First-principles data

ZrMn6Al6 (Imm2, #44) by r²SCAN => max. atomic-sphere spin moment ms 3.00 μB, energy difference E_non-AM − EAM between the most stable non-altermagnetic and altermagnetic orders -53 meV per magnetic atom
WRe8C (R3m, #160) by r²SCAN => net magnetization 0.00 Bohr magnetons per atom
Sc3As2Se (C2/c, #15) by v2-sregTM => average DOS within approximately ±0.4 eV of the Fermi level 0.343 states/eV per atom
Sr2AlRuO6 (Fm-3m, #225), calculated at 300 K by r²SCAN => 50% thermal conductivity accumulation frequency at 100 nm grain size 150 cm-1, 90% thermal conductivity accumulation frequency at 100 nm grain size 365 cm-1
InGa3P2Sb2 (R3m, #160), shear strain of +4.5% between the [11-20] and [1-100] directions by LDA => E_strain 5.775 meV/atom, τ 1.543 GPa
RhCuSn4 (I4/mcm, #140) by r²SCAN => formation enthalpy -0.12 eV/atom
Y2MnScS6 (P2_1/c, #14) by r²SCAN => elastic modulus c44 50.6 GPa, elastic modulus c55 21.3 GPa, elastic modulus c66 44.9 GPa, elastic modulus c15 5.8 GPa, elastic modulus c25 3.1 GPa, elastic modulus c35 0.0 GPa
ScInS3 (R-3, #148) by r²SCAN+rVV10 => largest principal value of the r2SCAN BTE lattice thermal conductivity tensor at 300 K 3.63 W m-1 K-1
Fe2Pd9Ni (P4/mmm, #123), neutral V_{Ni}, 48-atom supercell by GGA-PBEsol (remark: doubtful) => net magnetic moment of the simulation cell (spin only) 39.01 μB
NaZr2F8 (C2/m, #12) by HSE => calculated energy gap for one spin direction 8.72 eV
La2Pd6B (R-3m, #166) by r²SCAN => elastic modulus c11 179 GPa, elastic modulus c12 107 GPa, elastic modulus c13 97.1 GPa, elastic modulus c33 160 GPa, elastic modulus c44 25.4 GPa, elastic modulus c14 -10.0 GPa
Ni2RhPt9 (P4/mmm, #123) by r²SCAN => mean Ni Bader volume 9.9 Å³, mean Rh Bader volume 13.3 Å³, mean Pt Bader volume 15.7 Å³
Cu2ZnSn0.125Ge0.875S4 (Pmn2_1, #31), randomly mixed alloy by r²SCAN => heat of mixing 1.5 meV/atom, regular-solution coefficient of the mixing energy 0.113 eV per shared site, ρ_calc 4.43 g/cm3, unit-cell volume increase over the Vegard value 0.0 %
Mo0.5W0.5Te2/InSe vdW heterojunction by r²SCAN+rVV10 with HSE06 band edges => CBO (Mo0.5W0.5Te2 − InSe) 0.390 eV
TbMoO4Cl (C2/m, #12), free holes by r²SCAN+SOC => peak thermoelectric power factor per relaxation time at 300 K 25 ×10¹⁰ W/(m K² s), peak thermoelectric power factor per relaxation time at 600 K 34 ×10¹⁰ W/(m K² s), peak thermoelectric power factor per relaxation time at 900 K 38 ×10¹⁰ W/(m K² s)
Cs2NaInAt6 (Fm-3m, #225) by r²SCAN+rVV10 => energy above hull (E_hull) 49 meV/atom, ρ_calc 5.95 g/cm3, ΔHf (incl. SOC) -0.961 eV/atom, Fermi-level DOS including spin-orbit effects 0.03 per eV per atom
PdSnSe3 (C2/m, #12), calculated at 600 K by r²SCAN+rVV10 => κ_lat 2.3 W m-1 K-1, lattice contribution to thermal conductivity in the isotopically pure limit 2.4 W m-1 K-1, κph with boundary scattering for 100 nm grains 2.0 W m-1 K-1, lattice contribution to the thermal diffusivity 1.5 mm²/s, isochoric heat capacity per unit volume 1.55 MJ/(m³ K), heat-capacity-weighted anharmonic phonon linewidth as a percentage of frequency 2.8
TiCrFeGa (F-43m) by r²SCAN => electron effective mass m* 1.10 m₀
Mg3Rh3Zn (Cmmm, #65) by r²SCAN => elastic modulus c44 51.1 GPa, elastic modulus c55 57.9 GPa, elastic modulus c66 41.1 GPa
YAgS2 (P2/m, #10) by r²SCAN => Pugh ratio (K/G) 2.98, longitudinal sound velocity 4.15 km s⁻¹, transverse sound velocity 2.00 km s⁻¹, Debye sound velocity vD 2.25 km s⁻¹, Debye temperature 234 K, lower limit of lattice thermal conductivity 0.55 W m-1 K-1
FeCu3 (R-3m) by r²SCAN => worst-axis ρ0λ 10.6 ×10⁻¹⁶ Ω m², spin polarization of the current 53 %
Ca3N2 (P-3m1, #164) by AFQMC => E_coh 3.764 eV/atom
pyrite-type RuTe2 by r²SCAN => net magnetization 0.00 Bohr magnetons per atom
Ni2TiO4 (Fd-3m) by r²SCAN+U => formation enthalpy -2.12 eV/atom